First-principles data

compound, symmetry, functional, mean lattice thermal conductivity at 300 K [W/(m K)], mean lattice thermal conductivity at 300 K with a single isotope of each element [W/(m K)]
Mg2ZnO3, Immm, r2SCAN, 18.62, 19.11